Simulation summary

AgNiSbS₃ [P2₁2₁2₁], Hᵢ defect; r²SCAN with HSE06 band edges (remark: further charges may be stable); transition level above valence band (+1/-1): 1.13 eV; transition level below conduction band (+1/-1): 0.60 eV
HZO (HfZrO₄) [Pc], nearest-neighbor Hᵢ–F_{O} pair, atomically ordered alloy; DFT-HSE06; binding energy (positive if they attract) (F_O(+1) + H_i(+1) → F_O–H_i(+2)): -0.09 eV; binding energy (positive if they attract) (F_O(+1) + H_i(-1) → F_O–H_i(0)): 0.31 eV; binding energy (positive if they attract) (F_O(-1) + H_i(-1) → F_O–H_i(-2)): 0.77 eV
KGdS₂ [R3̄m], (112̄0) surface, film thickness 4.0 Å; DFT-PBEsol; surface ionization energy: 5.1 eV
Cu₂AlGaO₄ [P6̄m2], m/n superlattice, m = 2, n = 2; WC (remark: doubtful); hole mass (harmonic mean over directions): 1.793 m_e
NdCoB5O10 [P21/c]; r²SCAN+U; electrons per atom (filled shells, O 2p): 4.9; band centre from the valence band top (filled shells, O 2p): -3.62 eV
TaNbSe4 [P-6m2]; r²SCAN+rVV10; states at the Fermi level: 0.32 per eV per atom
SrZrBi2O8 [C2/m]; DFT-PBEsol (remark: doubtful: it relaxed to a cell whose proportions differ from the given one's by over 8%); lowest optical phonon at the zone centre (negative if imaginary): 52.46 cm⁻¹
BaBi2O4 [C2/m], interstitial O; DFT-HSE06 (remark: further charges may be stable); transition level above valence band (0/-1): 2.06 eV; transition level below conduction band (0/-1): 1.66 eV; transition level above valence band (-1/-2): 2.12 eV; transition level below conduction band (-1/-2): 1.60 eV
Nb5Si [Cmmm], on the lattice of Nb5Ga; DFT-PBEsol; density of states within about 0.2 eV of the Fermi level: 0.915 states/eV per atom
Y8Si3Te4S [R-3m]; r²SCAN+rVV10; mean Bader basin volume (Y): 16.4 Å³; mean Bader basin volume (Si): 34.8 Å³; mean Bader basin volume (Te): 39.9 Å³; mean Bader basin volume (S): 29.9 Å³
potassium strontium vanadate (KSrVO₄) [P2₁2₁2₁]; DFT-HSE06; computed least direct gap: 5.52 eV; computed band gap with spin-orbit coupling: 5.50 eV
FeCo5 [P4/mmm]; DFT-r2SCAN; nearest neighbours (Co–Co): 2.46 Å; nearest neighbours (Fe–Fe): 2.48 Å
Cu3AuTe2 [I4132]; r²SCAN+rVV10; volume: 19 Å³ per atom
Hf₄ZrN₄ [I4/m], Ti_{Hf} defect, substituted fraction x = 1/16; DFT-HSE06; density of states within about 0.4 eV of the Fermi level: 0.314 states/eV per atom
LaYNi₂ [Amm2]; DFT-r2SCAN; mean Bader charge (La): 1.11 e; mean Bader charge (Y): 1.49 e; mean Bader charge (Ni): -1.30 e
Na3NdAc2Te6 [C2/m]; r²SCAN+rVV10 shifted to the HSE06 gap; refractive index at 589 nm (at 36° from c): 2.70; refractive index at 589 nm (at 47° from a): 2.88; refractive index at 589 nm (along b): 2.89
Rb₂O₈IBr [I4̄m2]; DFT-PBEsol; hole mass (harmonic mean over directions): 3.799 m_e
GeTaSe4 [P2/c]; r²SCAN+rVV10; largest atomic moment: 0.39 μB; magnetisation: 0.00 T; size of the spin polarisation at Fermi level: 5 %
As₂SSe₂ [R3̄m], under biaxial strain of -1.5% in the (0001) plane; rev-vdW-DF2; strain normal to the (0001) plane: 1.541 %
Y₈Sb₃PTe₄ [R3̄m]; r²SCAN+rVV10; absorption of a small sphere in water (400 to 700 nm): 12 μm²/μm³; absorption of a small sphere in water (700 to 1350 nm): 15 μm²/μm³
ZrMoN [P4/nmm]; DFT-PBEsol; bulk modulus: 263 GPa
C14 Laves phase TiCr₂; DFT-r2SCAN; mean Bader basin volume (Ti): 10.4 Å³; mean Bader basin volume (Cr): 14.7 Å³
Ag₄BiF₁₀ [I4/m]; DFT-r2SCAN; states at the Fermi level: 0.23 per eV per atom
LiCrSe₂ [P3̄m1], (112̄0) surface, film thickness 10.9 Å; LDA+U (remark: doubtful: it includes the strain energy of another functional's geometry); surface energy: 1.0 J/m²